Task: estimate the r2SCAN result for monoclinic WCoPt6 (C2/m, #12).
Answer: magnitude of the Co spin magnetic moment with spin-orbit coupling 2.25 Bohr magnetons and net spin magnetic moment including spin–orbit interaction 2.40 μB per formula unit

Task: estimate the PBEsol result for monoclinic ordered AgCdIn0.5Ga0.5 (Pm, #6) (+3.6% (001) biaxial strain, out-of-plane dimension fixed).
Answer: calculated band gap E_g 0.0 eV

Task: estimate the MACE-MPA-0 (machine-learned potential) result for monoclinic HgZn2STe2 (Cm, #8).
Answer: cell volume per atom 29 Å³/atom

Task: estimate the r2SCAN result for tetragonal Ti6Ga2N (P4/mmm, #123).
Answer: bulk modulus K 142 GPa

Task: estimate the mBEEF result for tetragonal BeZnS2 (I-42d, #122).
Answer: electron band mass 0.42 m₀

Q: What does r2SCAN give for perovskite-type TbRh3B?
A: The ε_2 at 3 eV excluding the intraband (Drude) term is 14 and the ε_2 at 5 eV excluding the intraband (Drude) term is 11.

Q: What does optPBE-vdW give for monoclinic ordered ScInSe0.5S2.5 (Cm, #8)?
A: The electron band mass is 0.23 m₀.

Q: What does r2SCAN give for the rhombohedral LiRuF6(10-14) surface (R-3, #148) (outermost layer F, subsurface F, from the bulk band edges)?
A: The surface electron affinity (EA) is 7.2 eV.

Q: What does r2SCAN give for orthorhombic Ba3MgZn7 (Cmcm, #63)?
A: The n(Ba 5p) per atom summed over filled states is 6.0, the centre of gravity of the occupied Ba 5p states with respect to the Fermi energy is -14.04 eV, the n(Zn 3d) per atom summed over filled states is 10 and the centre of gravity of the occupied Zn 3d states with respect to the Fermi energy is -7.41 eV.

Q: What does r2SCAN give for MgCoC (P42/mmc)?
A: The cell volume per atom is 12 Å³/atom.

Task: estimate the r2SCAN result for Fe5Pd6Cu (Immm).
Answer: saturation magnetic polarisation J_s 1.28 T and spin polarization ratio at the Fermi level -53 %

Q: What does r2SCAN+rVV10 give for Cs6TeI2Br2 (C2/m)?
A: The formation enthalpy is -1.6 eV atom⁻¹.

Q: What does MS0 give for NbRu3 (I4/mmm)?
A: The calculated band gap E_g is 0.0 eV.
When NbRu3 (phase not stated) is measured, the band gap is 0 eV (a metal, no gap).

Task: estimate the r2SCAN result for NbPd5Zn4 (P4/mmm).
Answer: ε′(633 nm) -9.5 and ε_2 at 633 nm 15

Task: estimate the r2SCAN+rVV10 result for rhombohedral Ca2PI (R-3m, #166) (T = 600 K).
Answer: frequency ω at which the normalized cumulative κ_L of 100 nm grains reaches 50% 72 cm-1 and frequency ω at which the normalized cumulative κ_L of 100 nm grains reaches 90% 241 cm-1

Task: estimate the PET-MAD-S 1.6 (machine-learned potential) result for orthorhombic CaCu2SiSe3Te (Amm2, #38) (Cm site ordering, fraction of unlike pairs = 41%).
Answer: cell volume per atom 24 Å³/atom

Task: estimate the r2SCAN result for rhombohedral Eu6TeO12 (R-3, #148).
Answer: net magnetic moment μ 1.9 μB per atom

Q: What does r2SCAN+rVV10 give for BiIrF8 (P21/m)?
A: The average Bader volume per Bi atom is 16.2 Å3, the average Bader volume per Ir atom is 10.9 Å3 and the average Bader volume per F atom is 14.4 Å3.

Q: What does r2SCAN give for rhombohedral Sc3HfAl8 (R3m, #160)?
A: The mean Bader charge on scandium atoms is 1.37 e, the mean Bader charge on hafnium atoms is 0.84 e and the mean Bader charge on aluminum atoms is -0.62 e.

Q: What does r2SCAN+rVV10 with HSE06 band edges give for In on Se's site in chalcopyrite AgInSe2 (I-42d)?
A: The (2+/+) thermodynamic transition level above the valence band edge is 0.02 eV, the (2+/+) thermodynamic transition level below the conduction band edge is 0.91 eV, the (+/0) thermodynamic transition level above the valence band edge is 0.83 eV and the (+/0) thermodynamic transition level below the conduction band edge is 0.10 eV.

Q: What does PBEsol give for spinel ZnTi2O4 (-1% biaxial strain parallel to (111))?
A: The cell volume per atom is 11 Å³/atom.

Q: What does r2SCAN + spin-orbit coupling give for Hg2SeS (I-42d) (remark: The undoped crystal's own electrons and holes change the coefficient by 10 μV/K or more up to 10¹⁹ per cm³ at 300 K, up to 10²⁰ at 600 K and up to 10²⁰ at 900 K, and the second set's often at heavier doping and lower temperature too. Those values, of which some even have their sign reversed, hang on the gap, and on giving electrons and holes the same relaxation time. r2SCAN can close a real gap. HSE06 gives these bands a gap of 0.01 eV)?
A: The undoped Seebeck coefficient at 300 K is -51 uV/K, the undoped Seebeck coefficient at 600 K is -39 uV/K and the undoped Seebeck coefficient at 900 K is -31 uV/K.

Task: estimate the r2SCAN result for monoclinic SrAl2As2 (P2/m, #10).
Answer: band-gap shift per unit pressure -22.5 meV/GPa, calculated slope of E_g versus the natural logarithm of volume 1.30 eV, calculated volume deformation potential of the minimum direct band gap 0.75 eV and bulk modulus 57.5 GPa

Q: What does r2SCAN give for Ga on Zr's site next to Mg on Zr's site in monoclinic ZrO2 (P21/c) (remark: the host may rearrange around Ga_Zr–Mg_Zr(-1))?
A: The (-/3-) thermodynamic transition level above the valence band edge is 1.06 eV.

Task: estimate the r2SCAN result for tetragonal Cs4(OH)I3 (P4mm, #99).
Answer: volumetric mass density 4.09 g/cm^3 and cohesive energy E_c 2.93 eV atom⁻¹

Task: estimate the r2SCAN result for triclinic ordered Hf0.75Ti0.25O2 (P-1, #2).
Answer: (∂E_g/∂T)_V at 300 K -0.55 meV/K, band gap ZPR at fixed lattice parameters -703 meV and electron-phonon renormalization of the band gap at 300 K (fixed lattice) -792 meV

Q: What does r2SCAN+rVV10 give for amorphous Te-Se-Sb (40 at.% Se and 16 at.% Sb, balance Te) (remark: a learned potential made the glass)?
A: The gravimetric density is 5.409 g/cm^3, the Young modulus is 19.322 GPa, the average coordination number is 2.360, the average bond distance is 2.696 Å and the energy of formation ΔE_f is 0.005 eV atom⁻¹.

Task: estimate the PBEsol+SOC result for rhombohedral CrZnSn2O6 (R3, #146).
Answer: net magnetic moment μ 0.3 μB per atom

Task: estimate the r2SCAN+U result for triclinic KMn(PO4)2 (P-1, #2).
Answer: NN P–O separation 1.54 Å, NN Mn–O separation 1.87 Å and NN K–O separation 2.71 Å

Q: What does HSE06 give for substitutional Ag on the Si site in amorphous Hf2Si2N2O5 (remark: this method missed its lab check in oxides; a learned potential made the glass)?
A: The 1σ site-to-site variation in the vertical trap level above E_V, charge state change 0 to -1 is 0.64 eV, the 1σ site-to-site variation in the vertical trap level above E_V, charge state change -2 to -1 is 0.20 eV, the 1σ site-to-site variation in the vertical trap level above E_V, charge state change -2 to -3 is 0.33 eV and the 1σ site-to-site variation in the vertical trap level above E_V, charge state change -3 to -2 is 0.24 eV.

Q: What does r2SCAN give for tetragonal AuInGa2As2Te2 (P-4m2, #115)?
A: The volumetric mass density is 6.39 g/cm^3, the energy above the convex hull of competing phases is 80 meV per atom, the cohesive energy E_c is 3.04 eV atom⁻¹ and the electronic density of states at the Fermi level N(E_F) is 0.01 per eV per atom.

Q: What does QSGW give for orthorhombic lead dichloride (at the r2SCAN+rVV10 geometry)?
A: The calculated band gap E_g is 6.4 eV.
In experiments on it, the band gap is 4.88 eV (orthorhombic, 298 K).